First-principles data

formula, symmetry, lab value, functional, result
Pt2Pd5Fe2, C2/m, -, DFT (r2SCAN), convex hull distance ΔE_hull 25 meV per atom; cohesive energy 4.75 eV per atom; N(EF) 0.61 per eV per atom; bare Sommerfeld coefficient 12.87 mJ/(mol K²); theoretical density 13.12 g/cm3; formation energy E_f calculated with spin–orbit coupling (SOC) -0.166 eV per atom
FeCuZn, I4mm, -, DFT (r2SCAN), convex hull distance ΔE_hull 91 meV per atom; cohesive energy 3.33 eV per atom; N(EF) 0.44 per eV per atom; bare Sommerfeld coefficient 3.09 mJ/(mol K²); theoretical density 8.32 g/cm3
L10 IrTa, -, -, DFT (r2SCAN), convex hull distance ΔE_hull 1 meV per atom; cohesive energy 8.19 eV per atom; N(EF) 0.68 per eV per atom; bare Sommerfeld coefficient 3.20 mJ/(mol K²); theoretical density 19.58 g/cm3; formation energy E_f calculated with spin–orbit coupling (SOC) -0.654 eV per atom
Al5Fe6Cr, Cmmm, -, DFT (r2SCAN), convex hull distance ΔE_hull 126 meV per atom; cohesive energy 4.23 eV per atom; N(EF) 0.54 per eV per atom; bare Sommerfeld coefficient 15.2 mJ/(mol K²); theoretical density 5.80 g/cm3
WIn2BiO8, Cmmm, -, DFT (r2SCAN), convex hull distance ΔE_hull 70 meV per atom; cohesive energy 4.93 eV per atom; N(EF) 0.12 per eV per atom; bare Sommerfeld coefficient 3.5 mJ/(mol K²); theoretical density 7.99 g/cm3; formation energy E_f calculated with spin–orbit coupling (SOC) -1.734 eV per atom
Hf3Nb3Al2, Pmmm, -, DFT (r2SCAN), convex hull distance ΔE_hull 52 meV per atom; cohesive energy 5.91 eV per atom; N(EF) 0.98 per eV per atom; bare Sommerfeld coefficient 18.48 mJ/(mol K²); theoretical density 9.59 g/cm3; formation energy E_f calculated with spin–orbit coupling (SOC) -0.222 eV per atom
Zn3Rh2Ti4, C2/m, -, DFT (r2SCAN), convex hull distance ΔE_hull 116 meV per atom; cohesive energy 4.21 eV per atom; N(EF) 0.56 per eV per atom; bare Sommerfeld coefficient 11.79 mJ/(mol K²); theoretical density 7.28 g/cm3
AgBa2O4, I4/mmm, -, DFT (r2SCAN), convex hull distance ΔE_hull 45 meV per atom; cohesive energy 4.39 eV per atom; N(EF) 0.09 per eV per atom; bare Sommerfeld coefficient 1.54 mJ/(mol K²); theoretical density 6.56 g/cm3
SnPd6Zr, P4/mmm, -, DFT (r2SCAN), convex hull distance ΔE_hull 0.0 meV per atom; cohesive energy 4.87 eV per atom; N(EF) 0.21 per eV per atom; bare Sommerfeld coefficient 3.92 mJ/(mol K²); theoretical density 11 g/cm3; formation energy E_f calculated with spin–orbit coupling (SOC) -0.674 eV per atom
RhLaSiN, P4/nmm, -, DFT (r2SCAN), convex hull distance ΔE_hull 0.0 meV per atom; cohesive energy 6.12 eV per atom; N(EF) 0.33 per eV per atom; bare Sommerfeld coefficient 3.12 mJ/(mol K²); theoretical density 7.17 g/cm3
MgNi9In2, R-3m, -, DFT (r2SCAN), convex hull distance ΔE_hull 91 meV per atom; cohesive energy 4.06 eV per atom; N(EF) 0.74 per eV per atom; bare Sommerfeld coefficient 21.0 mJ/(mol K²); theoretical density 8.35 g/cm3
NaCl-type ytterbium(II) selenide (YbSe), -, "formation enthalpy -443.9 kJ/mol (298 K, mean of second and third law, EuSe thermal functions used, Knudsen weight loss)", r2SCAN+rVV10, convex hull distance ΔE_hull 0.0 meV per atom; cohesive energy 4.77 eV per atom; N(EF) 0.47 per eV per atom; bare Sommerfeld coefficient 2.24 mJ/(mol K²); theoretical density 8.65 g/cm3; formation energy E_f calculated with spin–orbit coupling (SOC) -2.273 eV per atom
Bi4Ga2Ca3, C2/c, -, r2SCAN+rVV10, convex hull distance ΔE_hull 68 meV per atom; cohesive energy 3.13 eV per atom; N(EF) 0.03 per eV per atom; bare Sommerfeld coefficient 0.63 mJ/(mol K²); theoretical density 6.50 g/cm3; formation energy E_f calculated with spin–orbit coupling (SOC) -0.568 eV per atom
Tl5SbSe6, C2/m, -, r2SCAN+rVV10, convex hull distance ΔE_hull 30 meV per atom; cohesive energy 2.91 eV per atom; N(EF) 0.18 per eV per atom; bare Sommerfeld coefficient 5.3 mJ/(mol K²); theoretical density 8.13 g/cm3; formation energy E_f calculated with spin–orbit coupling (SOC) -0.306 eV per atom
Al2ZnPd5, I4/mmm, -, DFT (r2SCAN), convex hull distance ΔE_hull 60 meV per atom; cohesive energy 4.35 eV per atom; N(EF) 0.33 per eV per atom; bare Sommerfeld coefficient 6.24 mJ/(mol K²); theoretical density 9.43 g/cm3
VZr3Se8, C2/m, -, r2SCAN+rVV10, convex hull distance ΔE_hull 67 meV per atom; cohesive energy 5.04 eV per atom; N(EF) 0.20 per eV per atom; bare Sommerfeld coefficient 5.8 mJ/(mol K²); theoretical density 5.27 g/cm3